Calculated properties

monoclinic AgAl2O4 [P21/m, #11] was studied in r²SCAN, where its bulk modulus equals 124 GPa.

Within PET-MAD-S 1.6 (machine-learned potential), W2Ag2CuAl3 [P4mm] is found to have a bulk modulus of 163 GPa.

Within r²SCAN, Ti8C2N [C2/m] is found to have a bulk modulus of 162 GPa.

orthorhombic Na2UO2(BO3) [Cmcm, #63] was studied in r2SCAN+U, where its bulk modulus equals 76 GPa.

Within r2SCAN+rVV10, rhombohedral CdZnTeSe [R3m, #160] is found to have a bulk modulus of 53 GPa.

Within r²SCAN, Pd6GeSb2 [P-62m] is found to have a bulk modulus of 141 GPa.

Within GGA-PBEsol, tetragonal Co2HfSi2 [I4/mmm, #139] is found to have a bulk modulus of 207 GPa.

orthorhombic Zr2Zn2In [Cmmm, #65] was studied in r²SCAN, where its bulk modulus equals 110 GPa.

Within GGA-PBEsol, monoclinic WAlS4 [P21/c, #14] is found to have a bulk modulus of 80 GPa.

hexagonal W4VC5 [P-6m2, #187] was studied in PET-OMat-S (machine-learned potential), where its bulk modulus equals 358 GPa.

orthorhombic Mo2B3 [Imm2, #44] was studied in SevenNet-l3i5 (machine-learned potential), where its bulk modulus equals 302 GPa.

rhombohedral Ho2Th [R-3m, #166] was studied in r²SCAN, where its bulk modulus equals 48 GPa.